Simulation summary

When In3AuPt2La3 (space group P-62m) is calculated with DFT (r2SCAN), the nearest neighbours (Au–In) is 2.87 Å, the nearest neighbours (Pt–In) is 2.97 Å and the nearest neighbours (La–Pt) is 3.13 Å.
We ran r²SCAN+U on KCe3Br8 (space group C2/m) and found that its nearest neighbours (Ce–Br) is 2.96 Å and its nearest neighbours (K–Br) is 3.28 Å.
When AuCu2Ti (space group Fm-3m) is calculated with DFT (r2SCAN), the nearest neighbours (Cu–Au) is 2.62 Å and the nearest neighbours (Ti–Cu) is 2.62 Å.
When silinaite (NaLiSi2O5·2H2O) is calculated with DFT (r2SCAN), the nearest neighbours (H–O) is 0.97 Å, the nearest neighbours (Si–O) is 1.59 Å, the nearest neighbours (Li–O) is 1.97 Å and the nearest neighbours (Na–O) is 2.32 Å.
When Ni23B6 (space group Fm-3m) is calculated with DFT (r2SCAN), the nearest neighbours (Ni–B) is 2.05 Å and the nearest neighbours (Ni–Ni) is 2.36 Å.
We ran DFT (r2SCAN) on Pa2CeTlO8 (space group I-4m2) and found that its nearest neighbours (Pa–O) is 2.30 Å, its nearest neighbours (Ce–O) is 2.37 Å and its nearest neighbours (Tl–O) is 2.46 Å.
We ran r²SCAN+rVV10 on C32H30CoN2O10 (space group P-1) and found that its nearest neighbours (H–O) is 0.99 Å, its nearest neighbours (H–C) is 1.08 Å, its nearest neighbours (C–O) is 1.21 Å, its nearest neighbours (N–C) is 1.34 Å, its nearest neighbours (C–C) is 1.38 Å and its nearest neighbours (Co–O) is 2.07 Å.
When TbAl3 (space group R-3m) is calculated with DFT (r2SCAN), the nearest neighbours (Al–Al) is 2.71 Å and the nearest neighbours (Tb–Al) is 2.97 Å.
We ran DFT (r2SCAN) on Y4Ag3In2 (space group C2/m) and found that its nearest neighbours (Ag–Ag) is 2.68 Å, its nearest neighbours (Y–Ag) is 2.93 Å and its nearest neighbours (Ag–In) is 3.01 Å.
We ran DFT (r2SCAN) on Pt2Ir2Co3 (space group C2/m) and found that its nearest neighbours (Co–Co) is 2.55 Å, its nearest neighbours (Ir–Ir) is 2.58 Å, its nearest neighbours (Co–Ir) is 2.63 Å and its nearest neighbours (Co–Pt) is 2.64 Å.
We ran r²SCAN+U on RaNiAtO6 (space group C2) and found that its nearest neighbours (Ni–O) is 1.87 Å, its nearest neighbours (At–O) is 1.97 Å and its nearest neighbours (Ra–O) is 2.75 Å.
When MgMn2(PO4)2 (space group P1) is calculated with r²SCAN+U, the nearest neighbours (P–O) is 1.51 Å, the nearest neighbours (Mg–O) is 1.95 Å and the nearest neighbours (Mn–O) is 2.04 Å.